Calculated properties

Mg₃Be₄Te₇ (P3m1, no. 156)
functional: r²SCAN
formation energy from the elements: -0.62 eV atom⁻¹

Sr3La(CN2)2F5 (Cm)
functional: HSE06+D3
formation energy from the elements: -2.52 eV atom⁻¹

Mo₂Ga₂C (P6₃/mmc, no. 194)
functional: LDA
remark: doubtful: it includes the strain energy of another functional's geometry
formation energy from the elements: -0.20 eV atom⁻¹

Ga₅N₂PAs₂ (R3m, no. 160)
functional: MS0
remark: doubtful: it includes the strain energy of another functional's geometry
formation energy from the elements: -0.13 eV atom⁻¹

La₄CuMn₃O₁₂ (P1̄, no. 2)
functional: r2SCAN+U
formation energy from the elements: -2.86 eV atom⁻¹

Y3Ag2In (P-3m1)
functional: r²SCAN
formation energy from the elements: -0.43 eV atom⁻¹

B20 PtAl (P213)
functional: rev-vdW-DF2
remark: doubtful: it includes the strain energy of another functional's geometry
formation energy from the elements: -1.02 eV atom⁻¹
observed: formation enthalpy = -47.95 kcal/mol (298 K)

NbIr₂Al (Fm3̄m, no. 225)
functional: PET-OMAD-S (machine-learned potential)
formation energy from the elements: -0.51 eV atom⁻¹

AlGeTe₃ (P3̄1m, no. 162)
functional: r2SCAN+rVV10
formation energy from the elements: -0.29 eV atom⁻¹

GaAlInB₂N₅ (Cm, no. 8)
functional: GGA-PBEsol
formation energy from the elements: -0.60 eV atom⁻¹

In₄AuSb₂As₃ (Imm2, no. 44)
functional: rev-vdW-DF2
formation energy from the elements: -0.01 eV atom⁻¹

Y₄IrInGe₄ (C2/m, no. 12)
functional: r²SCAN
formation energy from the elements: -0.93 eV atom⁻¹